{"compound": "melt-quenched amorphous SiYAlOxNy (Si:Y:Al = 54:34:12, O:N = 73:27)", "method": "a learned potential", "specific mass [g/cm³]": 3.655, "number density [atoms/nm³]": 77.461, "mean coordination of the cations": 4.922}
{"compound": "KVCl6", "space_group": "F-43m", "system": "+2% uniaxial strain along [111]", "method": "HSE", "a [Å]": 9.913, "volumetric mass density [g/cm³]": 2.065, "mean nearest-neighbor separation [Å]": 2.400, "shortest bond length from K to its first coordination sphere [Å]": 3.484, "distance from K to its farthest first-shell neighbor [Å]": 3.543, "mean lateral strain ε_lat [%]": -0.548}